Calculated properties

When Cd3Sn3Se4Te2 in C2/m is calculated with PET-OMAD-S (machine-learned potential), the cell volume (24 atoms) is 618.5 Å³.